DFT results

DFT (r2SCAN) predicts that monoclinic K<sub>6</sub>Si<sub>2</sub>O<sub>7</sub> [P2<sub>1</sub>/c] has a centroid of the K-projected phonon DOS of 137 cm^-1, a centroid of the Si-projected phonon DOS of 576 cm^-1 and a centroid of the O-projected phonon DOS of 422 cm^-1. r²SCAN+rVV10 gives monoclinic K<sub>2</sub>LaBiTe<sub>4</sub> [P2/m] a centroid of the K-projected phonon DOS of 109 cm^-1, a centroid of the La-projected phonon DOS of 99 cm^-1, a centroid of the Bi-projected phonon DOS of 64 cm^-1 and a centroid of the Te-projected phonon DOS of 87 cm^-1.